Calculated properties

## Co$_6$NiGe (space group Fm-3m), (111)-oriented surface
r2SCAN results
surface energy: 1.75 J/m²

## Fe$_3$Pd$_{13}$ (space group Amm2), (011)-oriented surface
r2SCAN results
surface energy: 1.72 J/m²

## ZrGe$_2$ (space group Cmcm), (021)-oriented surface, outermost layer Ge, subsurface Ge and Zr
r2SCAN results
surface energy: 1.11 J/m²

## AgCu2GaS4 (space group Pmn21), (110) surface, 9.7 Å film
SevenNet-0 (machine-learned potential) results
surface energy: 0.26 J/m²

## Fe$_{13}$Ga$_3$ (space group Amm2), (111)-oriented surface
r2SCAN results
surface energy: 2.13 J/m²

## MgB$_2$C$_2$ (space group Pbcm), (001)-oriented surface
r2SCAN results
surface energy: 1.53 J/m²

## Ba$_2$YAs$_3$ (space group C2/m), (021)-oriented surface
r2SCAN results
remark: perhaps lowered by a distortion
surface energy: 0.14 J/m²

## wurtzite SiC, (11-20)-oriented surface
r2SCAN results
surface energy: 2.86 J/m²
observed: SiC (hexagonal, P63mc): mean surface energy = 3 J/m²